Computed values

When LiNiPO4 (Pnma) is calculated with rev-vdW-DF2 (remark: in its own antiferromagnetic order), the magnetic moment per formula unit is 0.00 μB. When B2 ZnRh is calculated with r2SCAN, the magnetic moment per formula unit is 0.00 μB.